1. Sc1 Ta1 Ti2 (#123): DFT-r2SCAN density of electronic states at εF 1.10 per eV per atom
2. LaPaPt2Ge2 (P-3m1): DFT-r2SCAN density of electronic states at εF 0.35 per eV per atom
3. Rh3 Si1 Sr2 (#166): DFT-r2SCAN density of electronic states at εF 0.46 per eV per atom
4. Au1 Ba1 In1 Sn2 (#44): DFT-r2SCAN density of electronic states at εF 0.32 per eV per atom